DFT results

| crystal | space group | system | method | result |
|---|---|---|---|---|
| monoclinic AuCu2Cs2I6 | C2/m | - | r²SCAN+rVV10 | volume per atom 37.3 Å³/atom |
| cubic Ca4As2Se | Fd-3m | - | r²SCAN+rVV10 | magnitude of e²qQ/h at the As site 49.1 MHz; highest zero-field quadrupole resonance frequency of the As nuclei 24.6 MHz; electric field gradient (EFG) V_zz at selenium nuclei 0.00 ×10²¹ V/m² |
| orthorhombic InNiNa2F7 | Pnma | - | r²SCAN+U | specific heat c_v at 298 K 0.673 kJ/(kg K) |
| tetragonal Pd3CoLa2Ge4 | P4mm | - | r2SCAN meta-GGA | Im ε_inter at ħω = 0.5 eV 97; Im ε_inter at ħω = 0.75 eV 39; Im ε_inter at ħω = 1 eV 33; Im ε_inter at ħω = 1.25 eV 21; Im ε_inter at ħω = 1.5 eV 14; Im ε_inter at ħω = 2 eV 11 |
| Y2O2(CN2) | P63/mmc | - | r2SCAN meta-GGA | rms thermal displacement of N atoms parallel to c at 298 K 0.075 Å; u_rms,⊥c(N, 298 K) 0.111 Å |
| spinel ZnGa2O4 | Fd-3m | Co substituting for Zn, 1 in 4 | r2SCAN meta-GGA | energy of substitution 1.17 eV |
| orthorhombic Rh3LaGeB | Cmcm | - | r2SCAN meta-GGA | spectral reflectance R(λ) at 450 nm 48 %; spectral reflectance R(λ) at 550 nm 47 %; spectral reflectance R(λ) at 633 nm 50 %; spectral reflectance R(λ) at 650 nm 50 % |
| triclinic CoNa3O3 | P-1 | - | r²SCAN+U | largest sphere-integrated spin magnetic moment 2.75 Bohr magnetons |
| orthorhombic BaSI | Immm | - | DFT (PBEsol) | lowest optical phonon frequency at Γ (imaginary shown as negative) 40.56 1/cm; orientationally averaged electronic relative permittivity ε_r,∞ 4.095; directionally averaged long-wavelength refractive index 2.023 |
| vertical CdI2/HfS2 heterostructure of monolayers | - | - | r²SCAN+rVV10 with HSE06 band edges | conduction-band offset (CdI2 minus HfS2) 1.32 eV |
| tetragonal ZnMgGeS4 | I-4 | -2.4% uniaxial strain along [110] | DFT (PBEsol) | lowest optical phonon frequency at Γ (imaginary shown as negative) 98.80 1/cm; orientationally averaged electronic relative permittivity ε_r,∞ 5.867; directionally averaged long-wavelength refractive index 2.422 |
| tetragonal Cu3SbTe4 | I-42m | - | r²SCAN+rVV10 | magnetization M 0.00 μB per atom |
| LaNb3O9 | P21/m | - | r2SCAN meta-GGA | calculated minimum direct band gap 3.10 eV |
| SrZn3In9 | C2/m | - | r2SCAN meta-GGA | average QTAIM atomic volume of Sr 22.2 Å³; average QTAIM atomic volume of Zn 18.9 Å³; average QTAIM atomic volume of In 26.6 Å³ |
| orthorhombic SnTa2Ti | Cmcm | - | r2SCAN meta-GGA | magnitude of the spin contribution to the titanium magnetic moment in the presence of SOC 0.57 Bohr magnetons |
| CaLa2F8 | C2/m | - | HSE06 hybrid DFT | calculated bandgap energy 9.70 eV |
| Cd2TeSe | I-42d | (102) surface, ending in Cd over Cd2Te2Se2, from the bulk band edges | r²SCAN+rVV10 | surface electron affinity 4.68 eV |
| orthorhombic Ag4Mg4Sr3 | Immm | - | r2SCAN meta-GGA | reflectance trough wavelength 460 nm; reflectance R(λ_dip) 66 % |
| rhombohedral Y8SbP3Te4 | R-3m | - | r²SCAN+rVV10 | C11 136 GPa; C12 36.3 GPa; C13 51.4 GPa; C33 120 GPa; C44 61.0 GPa; C14 -21.0 GPa |
| orthorhombic SnCdAg2Te2Se2 | Fmm2 | - | r²SCAN+rVV10 | N(E_F) including spin-orbit coupling 0.00 per eV per atom |
| ScRhPtAu | Pmmm | - | r2SCAN meta-GGA | electronic density of states at the Fermi level N(E_F) 0.75 per eV per atom |
| trigonal Zr9Sc4S24 | P-3m1 | - | r²SCAN+rVV10 | E_form -1.88 eV per atom |
| monoclinic NaNpO5P | C2/c | - | r2SCAN meta-GGA | magnitude of the spin contribution to the neptunium magnetic moment in the presence of SOC 2.39 Bohr magnetons; total spin mag. moment incl. SO coupling 2.88 μB per formula unit |
| Fm-3m Cs2GeF6(110) on Fm-3m SrCl2(110) | - | - | r²SCAN+rVV10 with HSE06 band edges | valence-band offset (Cs2GeF6 minus SrCl2) -3.03 eV; conduction-band offset (Cs2GeF6 minus SrCl2) -0.884 eV |